formula & symmetry & case & method & result \\
\hline
monoclinic Nb$_{2}$CoSi$_{2}$ & C2/m, no. 12 & - & DFT-PBEsol & electronic DOS in a window of about ±0.2 eV centered on the Fermi energy 0.547 states/eV per atom \\
hexagonal Y$_{3}$Au$_{2}$Ag$_{3}$ & P-62m, no. 189 & +3% axial strain along [11-20] at fixed cross-section & MS-PBEl & electronic DOS in a window of about ±0.2 eV centered on the Fermi energy 0.554 states/eV per atom \\
tetragonal OsTl$_{2}$ & I4/mmm, no. 139 & - & TM & electronic DOS in a window of about ±0.2 eV centered on the Fermi energy 0.933 states/eV per atom; ⟨v$_{F}$⟩ 3.075 10⁵ m/s \\
HfNiGa & P-62m & +3% biaxial strain in the (0001) plane, other dimensions held & DFT (r2SCAN) & electronic DOS in a window of about ±0.2 eV centered on the Fermi energy 0.300 states/eV per atom; energy difference ΔE with respect to the unstrained lattice 28.40 meV per atom; average in-plane stress (tensile positive) 9.737 GPa \\
tetragonal Sc$_{3}$RuAg$_{2}$ & P4/mmm, no. 123 & +2% axial strain along [001] at fixed cross-section & WC & electronic DOS in a window of about ±0.2 eV centered on the Fermi energy 0.741 states/eV per atom \\
tetragonal Ta$_{4}$Ag & I4/m, no. 87 & - & DFT-PBEsol & electronic DOS in a window of about ±0.2 eV centered on the Fermi energy 0.843 states/eV per atom; VRH shear modulus G 59.52 GPa; Hill-averaged Young's modulus 161.6 GPa; C$_{11}$ 260.9 GPa; C$_{12}$ 127.8 GPa; C$_{13}$ 169.3 GPa \\
orthorhombic RuCo$_{4}$Ni (010) surface & Amm2, no. 38 & 7.5 Å thin film & DFT-PBEsol & electronic DOS in a window of about ±0.2 eV centered on the Fermi energy 1.361 states/eV per atom; spin polarisation of the electronic states near the Fermi level -39.74 %; highest spin magnetic moment among all atomic sites 1.950 μ_B \\
tetragonal Rb$_{2}$Sc$_{2}$Bi$_{2}$S & I4/mmm, no. 139 & - & hybrid DFT (HSE06) & electronic DOS in a window of about ±0.2 eV centered on the Fermi energy 0.121 states/eV per atom \\